HgMgS2 (P3m1) by HSEsol -> calculated minimum vertical band gap 1.688 eV, directional harmonic mean hole mass ⟨1/m_h*⟩⁻¹ 0.394 m_e
MgCa2SbAs (Cmc21) by r²SCAN and r²SCAN+rVV10 -> refractive index for light polarized along the a axis 2.907, refractive index for light polarized along the b axis 2.906, n_c 2.888
orthorhombic lanthanum titanium trioxide (Pnma) by vdW-DF-cx (remark: doubtful) -> density of states N(E) averaged over approximately E_F ± 0.4 eV 0.501 states/eV per atom
L12 NiFe3(111) surface (Pm-3m) by r²SCAN -> work function Φ 4.91 eV
Ni2(SeO3)F2 (Pnma) by r²SCAN+U -> V_zz(F) -7.83 ×10²¹ V/m², quadrupole asymmetry parameter for fluorine 0.31
Ta4ZnTe4Se4 (F-43m) by r²SCAN+rVV10 -> calculated VBM–CBM gap 0.47 eV
YNi5B2 (Immm), neutral B vacancy, 32-atom cell by SOGGA11 -> density of states N(E) averaged over approximately E_F ± 0.4 eV 0.619 states/eV per atom
SrBa3Si2O8 (P-3m1), electron carriers by r²SCAN+SOC -> peak τ-scaled power factor σS²/τ at 300 K 14 ×10¹⁰ W/(m K² s), peak τ-scaled power factor σS²/τ at 600 K 35 ×10¹⁰ W/(m K² s), peak τ-scaled power factor σS²/τ at 900 K 56 ×10¹⁰ W/(m K² s)
Pd4Ni2Sc(001) surface (Pmma) by r²SCAN -> work function Φ 4.71 eV
CoZnRb2F6 (Fm-3m) by r²SCAN+U -> mean net atomic charge of Rb from Bader analysis 0.90 e, mean net atomic charge of Zn from Bader analysis 1.52 e, mean net atomic charge of Co from Bader analysis 1.54 e, mean net atomic charge of F from Bader analysis -0.81 e
SnScAuSe3 (Pnma) by r²SCAN+rVV10 -> 5d-projected electron count per Au site in the occupied bands 9.5, occupied Au 5d band centre relative to the VBM -4.48 eV, 3d-projected electron count per Sc site in the occupied bands 1.6, 5s-projected electron count per Sn site in the occupied bands 1.8, occupied Sn 5s band centre relative to the VBM -6.40 eV, 5p-projected electron count per Sn site in the occupied bands 1.9
SrZn2Ge2 (I4/mmm) by r²SCAN -> 3d-projected electron count per Zn site in the occupied bands 10, Zn 3d-band center vs. E_F (occupied states) -7.56 eV, 4s-projected electron count per Ge site in the occupied bands 1.8, Ge 4s-band center vs. E_F (occupied states) -8.20 eV, 4p-projected electron count per Ge site in the occupied bands 3.4, Ge 4p-band center vs. E_F (occupied states) -2.93 eV
Ti14Ba3N21 (P3) by r²SCAN -> volume 13.0 Å3/atom
Mg3WO6 (P21/c) by derived from HSE06, and from the study of self-trapping (r²SCAN, with the carrier's self-interaction removed), with any spin-orbit correction -> calculated bandgap with any SOC correction, minus the depth of the electron polaron level 3.02 eV
Al2Ru3Nb (P4/mmm) by r²SCAN -> L* (CIELAB colour) 78, CIELAB a* -2, b* 2, chroma (C*_ab) 3
Sn4AgAu2 (R-3m) by HSE -> lowest zone-centre optic mode frequency (negative when imaginary) 30.29 1/cm